Simulation summary

Ag$_2$Zn$_3$F$_8$ (C2/m), Ag-on-Zn antisite defect (Ag$_{Zn}$), 4h position, fractional coordinates 0, 0.26, 0.5, optimal growth conditions for forming this defect by r2SCAN with HSE06 band edges => formation energy with Fermi level at valence band top (charge +1) -0.82 eV, formation energy with Fermi level at valence band top (charge 0) 0.09 eV, formation energy with Fermi level at valence band top (charge -1) 1.80 eV
P$_2$N$_6$H$_{10}$S (P2$_1$/c), Cl-for-S substitution (Cl$_{S}$), chemical potential limit: equilibrium with host decomposition phases by r2SCAN+rVV10 with HSE06 band edges => formation energy with Fermi level at valence band top (charge +1) -0.52 eV, formation energy with Fermi level at valence band top (charge 0) 2.35 eV, formation energy with Fermi level at valence band top (charge -1) 4.79 eV
Na2MgSi5O12 (P2/c), Na on Mg's site, in the growth that favours it most by r2SCAN with HSE06 band edges (remark: further charges may be stable) => formation energy with Fermi level at valence band top (charge 0) 2.44 eV, formation energy with Fermi level at valence band top (charge -1) 3.79 eV
BiCuPtS3 (P212121), N on S's site, site 4a at 0.24 0.13 0.91, in the growth that favours it most by r2SCAN with HSE06 band edges => formation energy with Fermi level at valence band top (charge +1) 3.62 eV, formation energy with Fermi level at valence band top (charge 0) 3.61 eV, formation energy with Fermi level at valence band top (charge -1) 3.62 eV
AgTaS$_3$ (Cmcm), W-for-Ta substitution (W$_{Ta}$), Δμ at the growth limit of lowest defect ΔH$_f$ by r2SCAN with HSE06 band edges => formation energy with Fermi level at valence band top (charge +1) 1.21 eV, formation energy with Fermi level at valence band top (charge 0) 1.53 eV
zircon-type scandium vanadate (I4$_1$/amd), Cr-for-Sc substitution (Cr$_{Sc}$), Δμ at the growth limit of lowest defect ΔH$_f$ by r2SCAN with HSE06 band edges => formation energy with Fermi level at valence band top (charge +3) -1.32 eV, formation energy with Fermi level at valence band top (charge +2) -1.02 eV, formation energy with Fermi level at valence band top (charge 0) 1.19 eV, formation energy with Fermi level at valence band top (charge -1) 4.94 eV
Li$_4$InAsO$_6$ (C2), interstitial H (H$_{i}$), Δμ at the growth limit of lowest defect ΔH$_f$ by r2SCAN with HSE06 band edges => formation energy with Fermi level at valence band top (charge +1) -1.73 eV, formation energy with Fermi level at valence band top (charge 0) 2.28 eV, formation energy with Fermi level at valence band top (charge -1) 5.63 eV
SrGeO3 (P-1), interstitial Ge, in the growth that favours it most by r2SCAN with HSE06 band edges (remark: further charges may be stable) => formation energy with Fermi level at valence band top (charge +4) -6.78 eV, formation energy with Fermi level at valence band top (charge +3) -5.02 eV, formation energy with Fermi level at valence band top (charge +2) -3.40 eV, formation energy with Fermi level at valence band top (charge +1) 0.75 eV, formation energy with Fermi level at valence band top (charge 0) 3.60 eV